Bi$_2$Ag$_5$O$_6$ (P$\bar{3}$1m) | r2SCAN meta-GGA | inverse volume compressibility 99.4 GPa
SrBa$_3$As$_2$N (Immm) | r2SCAN+rVV10 | inverse volume compressibility 35.8 GPa